Computed values

With r2SCAN + SOC, we obtain for CoPd6Pt (C2/m) a spin magnetisation of 0.48 T.